formula  symmetry  system  functional  remark  result
Fd-3m LiZn(110) on Fm-3m LaMg3(110)  -  -  r2SCAN+rVV10  -  ideal work of separation (W_sep) 1.78 J/m^2; shortest film–substrate distance 2.69 Å; Φ(film) − Φ(substrate) 0.22 eV
B3 BeSe  -  -  HSE06  -  formation enthalpy -0.94 eV atom⁻¹
ordered Sc0.125Ga0.875N  Cm, no. 8  -  r²SCAN  -  shear modulus G 95.0 GPa; E-modulus 244 GPa; Poisson's ratio 0.28; density 5.70 g cm⁻³; inverse volume compressibility 187 GPa; Ranganathan–Ostoja-Starzewski anisotropy index 0.06
C18H16Cl2N2O10  P-1  -  r2SCAN+rVV10 shifted to the HSE06 gap  -  refractive index n at 17° from [100] (λ = 589 nm) 1.54; refractive index n for 589 nm light polarised at 42° to the c axis 1.88; refractive index at 589 nm for light polarized at 19° to b 1.95
Sc8NSe3S3  R-3m, no. 166  -  r²SCAN  -  ħω_p 2.24 eV; v_F,rms 2.98 ×10⁵ m/s; resistivity–mean free path product (ρλ) 31.9 ×10⁻¹⁶ Ω m²; lowest plasma frequency ω_p 1.49 eV; maximum plasma energy ħω_p 2.53 eV; resistivity × MFP along the best axis 25.1 ×10⁻¹⁶ Ω m²
3C-GaP  -  N_P–Te_P complex  HSE06  the host may rearrange around N_P–Te_P(-1)  binding energy (positive if bound) for n-type limit, E_F = E_c 0.76 eV
InCdPS  R3m, no. 160  H_i, in the growth that favours it most  r2SCAN+rVV10 with HSE06 band edges  further charges may be stable  formation energy in the +1 charge state with the Fermi level at the valence band maximum 0.40 eV; formation energy in the -1 charge state with the Fermi level at the valence band maximum 3.50 eV
InNaFr2F6  Fm-3m, no. 225  -  HSE06  -  formation enthalpy -2.80 eV atom⁻¹
AmO2(H2AsO4)2·H2O  C2/c, no. 15  -  r2SCAN+rVV10  -  E_hull 15 meV/atom; cohesive energy per atom 4.12 eV atom⁻¹; density 4.64 g cm⁻³; DFT+SOC formation energy -1.443 eV atom⁻¹
SrAg3Ge  P4/nmm  -  r²SCAN  -  ε_1 at 633 nm -4.3; imaginary part of the dielectric function at 633 nm 26
SrMgSbF  P4/nmm  -  r²SCAN  -  bulk modulus K 46 GPa
PbNd3Sb4Se4S8  P1  (100) surface  r²SCAN  -  molecular H2O adsorption energy (DFT, r2SCAN) -0.85 eV
antifluorite Rh2P  -  -  r²SCAN  -  mean CLTE (100 K) 3.9 ppm/°C; mean CLTE (200 K) 6.7 ppm/°C; mean CLTE (300 K) 7.7 ppm/°C; mean CLTE (400 K) 8.1 ppm/°C; mean CLTE (500 K) 8.3 ppm/°C; mean CLTE (700 K) 8.5 ppm/°C
SrMg4In  Pmma  -  r²SCAN  -  resistivity–mean free path product along the worst axis 37.0 ×10⁻¹⁶ Ω m²
Mo3V on amorphous ZrO2  -  -  r²SCAN  a learned potential made the glass  work function of the separated electrode 4.10 eV; unrelaxed W_sep 2.98 J/m^2
Fe2YSiC  Cmcm, no. 63  -  PBEsol  -  bulk modulus K 191 GPa
alpha-UNa2O4  -  -  HSE06  -  calculated band gap E_g 3.84 eV
Ir2Ag3LiO6  C2/m, no. 12  at 300 K  r²SCAN  -  lattice thermal conductivity along the a axis within a single 100 nm grain 2.9 W/(m·K); b-axis lattice thermal conductivity of a single 100 nm grain 2.4 W/(m·K); c-axis κ_ph within one 100 nm crystallite 4.2 W/(m·K)
Cmcm Sr3Sn2O7(100) on Cmcm BaZnOS(010)  -  -  r2SCAN+rVV10  -  ideal work of separation (W_sep) 0.37 J/m^2; shortest film–substrate distance 2.89 Å; interface dipole barrier -1.17 eV
cubic Ca3BiN (100) covered by titanium disilicide (010) (Cmcm)  -  -  r2SCAN+rVV10  -  shortest film–substrate distance 1.84 Å; interface dipole barrier 2.20 eV
Fm-3m ErAs(100) on Fm-3m NaBr(100)  -  -  r2SCAN+rVV10  -  shortest film–substrate distance 2.91 Å; interface dipole barrier 1.21 eV
InAuAgBS4  I-4, no. 82  -  r²SCAN  -  electron effective mass m* 0.15 m₀
Np2PaRb2Se6  C2/m, no. 12  -  r2SCAN+rVV10  -  N_v at room temperature 1e+21 per cm³; valence-band separation E_v1 − E_v2 within the VBM spin channel 0.43 eV; ΔE to VB top of opposite spin 1.99 eV
K2ScF5  C2/m  -  r2SCAN shifted to the HSE06 gap  -  n_∞ 1.44; clamped-ion dielectric permittivity ε(∞) 2.06; 589 nm refractive index 1.44; Δn (long-wavelength limit) 0.016; birefringence Δn at 589 nm 0.017; ν_d 94
Ca2AsPO7  Cm, no. 8  -  r²SCAN  -  As 4s electron count per atom (filled states) 0.5; mean energy of the filled arsenic 4s states measured from the valence band edge -8.43 eV; As 4p electron count per atom (filled states) 1.2; mean energy of the filled arsenic 4p states measured from the valence band edge -4.73 eV; P 3p electron count per atom (filled states) 1.1; mean energy of the filled phosphorus 3p states measured from the valence band edge -4.67 eV
Ta6RaO16  Amm2, no. 38  -  r²SCAN  -  E_hull 14 meV/atom; cohesive energy per atom 7.25 eV atom⁻¹; density 8.54 g cm⁻³; DFT+SOC formation energy -3.132 eV atom⁻¹
C8H6N2O2Te4  P-1, no. 2  at 4 GPa  r2SCAN+D3(BJ)  -  longest H bond length in the first coordination shell 1.091 Å; volumetric strain -17.84 %
NiLa4LiO8 (110)  Cmmm, no. 65  outermost layer a half-occupied layer of Li, subsurface La  r2SCAN+U  -  vertical relaxation of surface lithium (negative towards the centre of the slab) -0.33 Å
Zn2P2Se6  C2/c, no. 15  -  r2SCAN+U+rVV10  -  volume 25.4 Å^3/atom
CaP  P-62m  P vacancy, site 4h at 1/3 2/3 0.2, in the growth that favours it most  r2SCAN with HSE06 band edges  further charges may be stable  defect formation energy with E_F halfway between the VBM and CBM 0.79 eV
α-ZnP2  P43212, no. 96  -  r²SCAN  -  electron Fröhlich parameter α_e 0.254; electron-polaron binding energy E_b 8.3 meV; polaron mass for electrons 1.1 m₀; dimensionless Fröhlich hole–phonon coupling constant 0.158; hole-polaron binding energy E_b 5.2 meV; hole polaron effective mass 0.55 m₀
NaV(HAsO4)(AsO4)  Pc  -  r2SCAN+U  without scattering by spins  a-axis lattice thermal conductivity κ_lat at room temperature (r2SCAN+U, phonon BTE) 3.05 W/(m·K); κ_lat,b (300 K, BTE, r²SCAN+U) 2.14 W/(m·K); lattice thermal conductivity along the c axis at room temperature (BTE, r2SCAN+U) 2.08 W/(m·K); r2SCAN+U Boltzmann-transport lattice thermal conductivity κ_l along the highest-κ direction at room temperature 3.08 W/(m·K); directionally averaged isotopically pure lattice thermal conductivity κ_lat at room temperature from the Boltzmann transport equation with r²SCAN+U 2.30 W/(m·K)